Formula & Space group & Case & Method & Remark & Result \\
\hline
Al$_{3}$LuC$_{3}$ & P6$_{3}$/mmc & - & a photodiode's simulation (drift-diffusion, with HSE06's gap and AMSET on r²SCAN's bands) & for evenly absorbed light, since the calculation absorbs none & photodiode cut-off frequency 4.97 GHz; saturation photocurrent per unit area 4287.0 A/cm² \\
Cu$_{5}$Mo & P4/mmm & - & r²SCAN & - & ρλ along the worst axis 12.8 ×10⁻¹⁶ Ω m² \\
SnBa$_{5}$Te$_{6}$ & C2/m & substitutional antimony on the tin site, growth conditions most conducive to defect formation & r²SCAN+rVV10 with HSE06 band edges & further charges may be stable & charge-state +1 formation energy (E$_{F}$ at the VB maximum) -0.66 eV; charge-state -1 formation energy (E$_{F}$ at the VB maximum) 2.66 eV; charge-state -2 formation energy (E$_{F}$ at the VB maximum) 4.64 eV; charge-state -3 formation energy (E$_{F}$ at the VB maximum) 6.65 eV \\
Sn$_{2}$Zn$_{4}$La$_{3}$ & C2/m & - & r²SCAN & - & C$_{11}$ 108 GPa; C$_{12}$ 45.5 GPa; C$_{13}$ 24.0 GPa; C$_{22}$ 122 GPa; C$_{23}$ 43.8 GPa; C$_{33}$ 122 GPa \\
CoFeP$_{4}$ & P2/m & - & r²SCAN & - & incompressibility 173 GPa \\
Ti3Zn2Al4 & C2/m & - & r²SCAN & - & σ$_{abs}$/V for a small spherical nanoparticle in water at λ = 400–700 nm 13 μm²/μm³; σ$_{abs}$/V for a small spherical nanoparticle in water at λ = 700–1350 nm 6.3 μm²/μm³ \\
Ru$_{7}$Nb$_{4}$Ge$_{6}$ & Im$\bar{3}$m & - & r²SCAN & - & V/N 15.1 Å^3/atom \\
AmO2 & Fm-3m & - & r²SCAN & - & average Am Bader charge 2.35 e; average O Bader charge -1.17 e \\